{"formula": "wurtzite HgTe", "sg": "P63mc", "xc": "PBEsol", "density [g/cm³]": 7.866, "mean distance to the nearest neighbour [Å]": 2.821, "lattice constant a [Å]": 4.603, "lattice constant c [Å]": 7.553, "mean distance from the Hg site to its 4 nearest neighbours [Å]": 2.823, "measured": "HgTe (coloradoite, F-43m): density = 8.09 g/cm³ (given as specific gravity of mineral)"}
{"formula": "Mg3YPd4", "sg": "#123", "xc": "PET-OMAD-S (machine-learned potential)", "volume [Å³/atom]": 17.0}